- monoclinic LaS2: r2SCAN mean Bader basin volume (La) 20.2 Å³, mean Bader basin volume (S) 25.0 Å³
- Sr2Al2O5 (Ima2): r2SCAN electron density of states mass 0.50 m_e, effective density of conduction states at 300 K 8.8e+18 per cm³, distance to the next conduction band 2.30 eV, hole mass 1.5 m_e, hole density of states mass 3.3 m_e, effective density of valence states at 300 K 1.5e+20 per cm³
- FeSi-type RuSi (P213): r2SCAN shear modulus 114 GPa, Young's modulus 291 GPa
- Fm-3m Cu(111) on I-4 BAsO4(100): r²SCAN+rVV10 shortest distance across 1.87 Å, interface dipole -1.14 eV
- hexagonal MgZr2Cu6 (P6/mmm): r2SCAN absorption of a small sphere in water (400 to 700 nm) 18 μm²/μm³, absorption of a small sphere in water (700 to 1350 nm) 3.9 μm²/μm³
- orthorhombic ordered SrPtSi2.5Ge0.5 (Amm2): r2SCAN formation energy -0.7 eV per atom
- monoclinic La5Ni3Fe3O18 (Cm): r²SCAN+U fit to orders Curie-Weiss temperature by the fit to orders 781 K
- olivine-type CaMgGeO4: r2SCAN bulk modulus 105 GPa
- cristobalite-type BAsO4, N-on-O substitution (N_O), at the defect's most favorable μ limit: r²SCAN with HSE06 band edges (remark: further charges may be stable) formation energy with Fermi level in mid gap 4.12 eV
- Ir3Fe3Pt (Cmcm): MACE-MPA-0 (machine-learned potential) lowest optical phonon at the zone centre (negative if imaginary) 53.75 cm⁻¹
- tetragonal RhPd2Cu (P4/mmm): r2SCAN resistivity times mean free path along worst axis 12.9 ×10⁻¹⁶ Ω m², spin polarisation of current 27 %
- tetragonal Cu2InBS4 (I-4): an optimally tuned hybrid with spin-orbit coupling computed band gap 2.6 eV
- LaMg8Zn4 (I4/mmm): r2SCAN interband ε2 (0.5 eV) 87, interband ε2 (0.75 eV) 64, interband ε2 (1 eV) 60, interband ε2 (1.25 eV) 56, interband ε2 (1.5 eV) 45, interband ε2 (2 eV) 23
- monoclinic Sc4GeTe2Se (P2/m): r2SCAN nearest neighbours (Sc–Ge) 2.67 Å, nearest neighbours (Sc–Se) 2.75 Å, nearest neighbours (Sc–Te) 2.94 Å
- triclinic C40H32N2O4 (P-1): r²SCAN+rVV10 hole mass (at 7° from [1−1−1]) 2.2 m_e, hole mass (at 16° from [1−11]) 6.3 m_e, hole mass (at 13° from [110]) 39 m_e
- tetragonal ordered K1.5Na1.5Bi (P-4m2): r²SCAN+rVV10 net magnetic moment 0.0 μB per atom
- monoclinic Bi3AsS6 (P21/m): r²SCAN+rVV10 hole density of states mass 3.6 m_e, effective density of valence states at 300 K 1.7e+20 per cm³, distance to the next valence band 0.07 eV
- monoclinic Zn3Se2S (Cc), N-on-Se substitution (N_Se), site at 0.38 0.08 0.13, multiplicity 4, Wyckoff letter a: r²SCAN with HSE06 band edges transition level above valence band (0/-1) 0.09 eV, transition level below conduction band (0/-1) 2.59 eV
- thiospinel Ni2CoS4 (Fd-3m): r2SCAN bulk modulus 88 GPa
- rhombohedral YAuS2 (R-3m), interstitial Au (Au_i): r²SCAN+rVV10 with HSE06 band edges unpaired electrons (charge +1) 0.00, unpaired electrons (charge 0) 1, unpaired electrons (charge -1) 0.00
- rhombohedral MnFeN2 (R3m): r2SCAN mean spins with what they induce (Mn) 3 μB, mean spins with what they induce (Fe) 3.58 μB
- orthorhombic TaPt2Cu (Pmmn): r2SCAN states at the Fermi level per eV per atom of its element (Ta 5d) 0.64, states at the Fermi level per eV per atom of its element (Pt 5d) 0.19, states at the Fermi level per eV per atom of its element (Cu 3d) 0.089
- hexagonal Os2B3 (P63/mmc): r2SCAN wavelength (dip in reflectance) 610 nm, reflectance (dip in reflectance) 36 %
- monoclinic TlNF (P21/c): r²SCAN+rVV10 computed band gap 3.6 eV